DFT results

Task: estimate the r²SCAN result for MnSc7Cl12 in R-3.
Answer: energy above hull 30 meV/atom, cohesive energy 4.34 eV/atom, states at Fermi level 0.34 per eV per atom, unenhanced Sommerfeld coefficient 16.2 mJ/(mol K²) and density 2.81 g/cm³

Q: What does r²SCAN give for cubic TiS2?
A: The lowest optical phonon at the zone centre (negative if imaginary) is 31.23 cm⁻¹, the mean linear thermal expansion coefficient at 300 K is 16.02 10⁻⁶/K, the mean Grüneisen parameter at 300 K is 1.389, the heat capacity at constant pressure at 300 K is 67.98 J/(mol K) and the entropy at 298.15 K is 77.91 J/(mol K).
In experiments on TiS2 (C6 (CdI2 type), P-3m1), the linear thermal expansion coefficient is 19.4 10⁻⁶/K (along c, 298 K, near-stoichiometric, slightly Ti-rich). In experiments on TiS2 (P-3m1), the heat capacity is 67.9 J/(mol K) (298.15 K). In experiments on TiS2 (hexagonal, P-3m1), the standard entropy is 78.2 J/(mol K) (298 K).

Task: estimate the PBEsol+DMFT result for Mn2B in I4/mcm (pressurized to 8 GPa).
Answer: electronic heat capacity coefficient γ 6.960 mJ/(mol K²)
As measured, Mn2B (phase not stated) at ambient pressure has a Sommerfeld coefficient of 13.761 mJ/(mol K²).

Q: What does r²SCAN give for Nb6P2N in C2/m?
A: The energy above hull is 67 meV/atom, the cohesive energy is 6.48 eV/atom, the states at Fermi level is 0.46 per eV per atom, the unenhanced Sommerfeld coefficient is 9.72 mJ/(mol K²) and the density is 7.77 g/cm³.

Q: What does r2SCAN+rVV10, harmonic give for B13As3 in P1?
A: The ratio of the lowest phonon gap's upper edge to its lower (1 if there is no gap) by r2SCAN is 1.03, the zero-point energy by r2SCAN is 114.3 meV per atom and the vibrational entropy at 298 K by r2SCAN is 146 J/(mol K).

Task: estimate the r²SCAN result for Zr3RhZn2 in P4/mmm.
Answer: energy above hull 29 meV/atom, cohesive energy 4.72 eV/atom, states at Fermi level 0.46 per eV per atom, unenhanced Sommerfeld coefficient 6.48 mJ/(mol K²) and density 7.76 g/cm³

Task: estimate the r2SCAN+U result for RbNi(CO3)2 in C2/c.
Answer: energy above hull 88 meV/atom, states at Fermi level 0.46 per eV per atom, unenhanced Sommerfeld coefficient 10.8 mJ/(mol K²) and density 3.48 g/cm³

Task: estimate the PBEsol+DMFT result for Ba2WTiO6 in Fm-3m.
Answer: electronic heat capacity coefficient γ 9.27 mJ/(mol K²)

Q: What does r²SCAN give for ordered Zr0.5Ti0.5Ga in P4/mmm?
A: The energy above hull is 88 meV/atom, the cohesive energy is 4.55 eV/atom, the states at Fermi level is 0.51 per eV per atom, the unenhanced Sommerfeld coefficient is 2.40 mJ/(mol K²) and the density is 6.72 g/cm³.

Q: What does r²SCAN give for Co2ZnGe in P4/mmm?
A: The energy above hull is 78 meV/atom, the cohesive energy is 3.70 eV/atom, the states at Fermi level is 0.39 per eV per atom, the unenhanced Sommerfeld coefficient is 3.64 mJ/(mol K²) and the density is 9.16 g/cm³.

Task: estimate the r²SCAN result for Zr2V4Ga3N3 in C2/c.
Answer: energy above hull 0.0 meV/atom, cohesive energy 5.49 eV/atom, states at Fermi level 0.45 per eV per atom, unenhanced Sommerfeld coefficient 12.6 mJ/(mol K²) and density 6.90 g/cm³

Task: estimate the r²SCAN result for Mg3Au4Ga2 in C2/m.
Answer: energy above hull 33 meV/atom, cohesive energy 3.17 eV/atom, states at Fermi level 0.27 per eV per atom, unenhanced Sommerfeld coefficient 5.67 mJ/(mol K²), density 10.22 g/cm³ and formation energy with spin-orbit coupling -0.461 eV/atom

Q: What does PBEsol+DMFT give for Ni3PdAg in C2/c?
A: The electronic heat capacity coefficient γ is 132.50 mJ/(mol K²).

Q: What does r2SCAN+rVV10 give for ZnIn2Te2Se2 in C2?
A: The vibrational entropy (50 K) is 53.2 J/(mol K), the vibrational entropy (100 K) is 125.3 J/(mol K), the vibrational entropy (200 K) is 228.2 J/(mol K), the vibrational entropy (298 K) is 294.0 J/(mol K), the vibrational entropy (600 K) is 413.7 J/(mol K) and the vibrational entropy (1000 K) is 502.6 J/(mol K).

Q: What does r²SCAN give for Y3P2S in Immm?
A: The energy above hull is 0.0 meV/atom, the cohesive energy is 5.76 eV/atom, the states at Fermi level is 0.24 per eV per atom, the unenhanced Sommerfeld coefficient is 3.36 mJ/(mol K²) and the density is 4.47 g/cm³.

Q: What does r2SCAN+rVV10 give for AgTa2S4 in P3m1?
A: The energy above hull is 24 meV/atom, the cohesive energy is 5.62 eV/atom, the states at Fermi level is 0.35 per eV per atom, the unenhanced Sommerfeld coefficient is 5.81 mJ/(mol K²), the density is 7.61 g/cm³ and the formation energy with spin-orbit coupling is -1.021 eV/atom.